First-principles data

When Cs2AgBiCl6 double perovskite (space group Fm-3m) is calculated with DFT-PBEsol, the cell volume V (Z = 4) is 1216 Å³.
We ran PET-OMAD-S (machine-learned potential) on tetragonal LaMgSi (space group I4_1md) and found that its unit cell volume (Z = 4) is 293.4 Å³ and its volume per atom is 24.45 Å³.
We ran PET-OMat-S (machine-learned potential) on trigonal germanium carbide (space group P3m1) and found that its unit-cell volume is 78.46 Å³ and its number of formula units Z is 3.
We ran SCAN on PbMg2SeTe2 (space group Imm2) and found that its unit-cell volume (Z = 2) is 421.0 Å³.
We ran r2SCAN50+SOC on hexagonal RbYS2 (space group P6_3/mmc) and found that its unit cell volume is 216.2 Å³ and its number of atoms in the cell is 8.
We ran r2SCAN+SOC on monoclinic YNbS4 (space group P2/c) and found that its volume of the conventional unit cell (12 atoms) is 262.1 Å³ and its volume per atom is 21.84 Å³.
We ran PET-OMat-S (machine-learned potential) on cubic HfTiMoPd (space group F-43m) and found that its volume of the unit cell (Z = 4) is 269.8 Å³.
We ran DFT-PBEsol on tetragonal Pb2SeTe (space group P-4m2) and found that its unit cell volume is 170.5 Å³, its number of formula units Z is 1 and its volume per atom is 42.62 Å³.
When rhombohedral PbZnO3 (space group R-3) is calculated with DFT-r2SCAN, the unit cell volume (hexagonal axes, 30 atoms) is 368.1 Å³ and the volume per atom is 12.27 Å³.
When monoclinic AgSi2AsP2 (space group Cc) is calculated with PET-OMat-S (machine-learned potential), the volume of the conventional unit cell is 499.2 Å³ and the number of formula units Z is 4.
When orthorhombic La3CuO2S3 (space group Pnma) is calculated with HSE06+D3, the conventional cell volume is 661.7 Å³, the number of atoms in the cell is 36 and the volume per atom is 18.38 Å³.
We ran DFT-r2SCAN on Au7Ge (space group Fm-3m) and found that its unit cell volume is 564.5 Å³ and its number of formula units Z is 4.
When Ca16GaAl23O52 (space group I-4) is calculated with DFT-r2SCAN, the cell volume V is 2727 Å³ and the number of formula units Z is 2.
When orthorhombic La3ScO6 (space group Amm2) is calculated with r2SCAN+D3(BJ), the volume of the conventional unit cell (Z = 2) is 311.2 Å³.
When tetragonal FePt2Hg (space group P4/mmm) is calculated with DFT-PBEsol, the cell volume V (Z = 1) is 61.31 Å³.
When orthorhombic Ge3Si5 (space group Amm2) is calculated with GFN1-xTB (tight binding), the conventional cell volume (16 atoms) is 365.2 Å³.